Simulation summary

* VFe₃P₄O₁₆ [Pm, no. 6]: PBE+U conventional cell volume (Z = 1) 288.7 Å³
* PdCd₈Sn₇Sb₈As₈ [P1, no. 1]: r²SCAN+rVV10 volume of the unit cell 973.1 Å³, number of atoms in the cell 32
* Mg5NbRh6 [Cmmm]: r2SCAN meta-GGA volume of the unit cell (Z = 2) 358.1 Å³, volume per atom 14.92 Å³
* BaSr₂In₃Sn₃H₃ [R3, no. 146]: r2SCAN meta-GGA unit cell volume (hexagonal axes) 918.7 Å³, number of formula units Z 3
* RuOsAs₄ [P2/m, no. 10]: r2SCAN meta-GGA unit cell volume 101.8 Å³, number of formula units Z 1
* BaSr₂Zr₃O₉ [P3̄m1, no. 164]: DFT (PBE) unit-cell volume (Z = 1) 221.6 Å³
* PrRu₂P₂ [I4/mmm, no. 139]: r2SCAN meta-GGA unit cell volume 172.7 Å³, number of atoms in the cell 10
* RbBiF₆ [Fm3̄m, no. 225]: PBE0 unit cell volume 892.2 Å³, number of atoms in the cell 32, volume per atom 27.88 Å³
* RbCl [Pm3̄m, no. 221]: DFT-LDA conventional cell volume 54.24 Å³, number of formula units Z 1
* LiCd₂GaTe₄ [I4̄2m, no. 121]: DFT (PBEsol) unit cell volume 509.1 Å³, number of atoms in the cell 16, volume per atom 31.82 Å³
* Hf₄ZnSnO₂ [P6̄m2, no. 187]: DFT (PBEsol) unit cell volume (8 atoms) 126.1 Å³
* PbSnTe₂ [R3̄m, no. 166]: r²SCAN+rVV10 conventional cell volume (hexagonal axes, 12 atoms) 395.9 Å³